DFT results

Crystal	Symmetry	Functional	Result
Heusler MnCo2Sb	Fm-3m, #225	PBE	conventional cell volume (Z = 4) 217.8 Å³
Ta3Te2	P-3m1, #164	r²SCAN+D4	conventional cell volume 115.5 Å³; number of atoms in the cell 5
CdFeBO4	Pnma, #62	PBE+U	conventional cell volume (28 atoms) 308.8 Å³; volume per atom 11.03 Å³
Cs2CeO3	Cmc21, #36	r2SCAN	conventional cell volume (24 atoms) 577.4 Å³
NaDyTi2O6	Imm2, #44	r2SCAN	conventional cell volume (20 atoms) 220.2 Å³; volume per atom 11.01 Å³
Rb3Pb2PaSe6	C2/m, #12	r²SCAN+rVV10	conventional cell volume (Z = 2) 775.0 Å³
Ba2ThCu2S5	C2/m	PBEsol	conventional cell volume (20 atoms) 457.9 Å³
AgPdSn	F-43m, #216	WC	conventional cell volume 242.2 Å³; number of formula units Z 4
TiTaSi4	Amm2, #38	r2SCAN	conventional cell volume (Z = 2) 173.3 Å³
rhombohedral GeTe	-	PBEsol	conventional cell volume (hexagonal axes, 6 atoms) 157.4 Å³
In7AlSi8O28	C2	r²SCANh	conventional cell volume 1017 Å³; number of formula units Z 2
LaV2B6	Immm	r2SCAN	conventional cell volume 180.2 Å³; number of formula units Z 2; volume per atom 10.01 Å³
Mg2Zn2S3Se	P3m1, #156	PBEsol	conventional cell volume (8 atoms) 173.2 Å³
Sr2PtCoSi2	P-4m2, #115	PBEsol	conventional cell volume 135.5 Å³; number of atoms in the cell 6; volume per atom 22.58 Å³
ZnC4O4	I-4, #82	r²SCAN+rVV10	conventional cell volume 197.8 Å³; number of formula units Z 2; volume per atom 10.99 Å³
Ti3Cd	Pm-3n	r2SCAN	conventional cell volume (8 atoms) 141.1 Å³; volume per atom 17.64 Å³